Computed values

- AgHg2BTe4 in I-4, tetragonal: r²SCAN cell volume 474.5 Å³, number of formula units Z 2
- K2MoCl6 in I4/m: r²SCAN+U+rVV10 cell volume (Z = 2) 466.9 Å³
- Ag2SnCl6 in Fm-3m, cubic: GGA-PBE cell volume 938.3 Å³, number of formula units Z 4
- YMnFeSi2 in I-4m2, tetragonal: r²SCAN (remark: doubtful) cell volume 154.4 Å³, number of atoms in the cell 10